{"formula": "rhombohedral BiRbS2", "sg": "R-3m, #166", "xc": "r2SCAN+rVV10", "enthalpy of formation [eV atom⁻¹]": -0.93}
{"formula": "BaVO3Br", "sg": "Pnma", "xc": "r2SCAN meta-GGA", "enthalpy of formation [eV atom⁻¹]": -2.77}
{"formula": "delafossite copper gallium oxide", "xc": "r2SCAN+U", "enthalpy of formation [eV atom⁻¹]": -1.60}
{"formula": "orthorhombic CoYB2O6", "sg": "Pbcn, #60", "xc": "r2SCAN+U", "enthalpy of formation [eV atom⁻¹]": -2.58}
{"formula": "Mg3Pd3Zn2", "sg": "Immm", "xc": "r2SCAN+rVV10", "enthalpy of formation [eV atom⁻¹]": -0.55}
{"formula": "trigonal Ga2In3BN6", "sg": "P3m1, #156", "xc": "PET-OMAD-S (machine-learned potential)", "enthalpy of formation [eV atom⁻¹]": -0.10}
{"formula": "triclinic MgCa3As2N6", "sg": "P1, #1", "xc": "DFT (PBEsol)", "enthalpy of formation [eV atom⁻¹]": -0.66}
{"formula": "orthorhombic calcium orthostannate", "sg": "Pnma, #62", "xc": "DFT (PBEsol)", "enthalpy of formation [eV atom⁻¹]": -2.48}
{"formula": "tetragonal InMn3Cr2", "sg": "P4/mmm, #123", "xc": "SOGGA", "enthalpy of formation [eV atom⁻¹]": 0.09}
{"formula": "MgRh3(SO4)6", "sg": "R3", "xc": "r2SCAN meta-GGA", "enthalpy of formation [eV atom⁻¹]": -1.35}
{"formula": "Ta3GeN", "sg": "Cmcm", "xc": "r2SCAN meta-GGA", "remark": "doubtful: it includes the strain energy of another functional's geometry", "enthalpy of formation [eV atom⁻¹]": -0.69}
{"formula": "orthorhombic OsTe3", "sg": "Pnnm, #58", "xc": "r2SCAN+rVV10", "enthalpy of formation [eV atom⁻¹]": -0.04}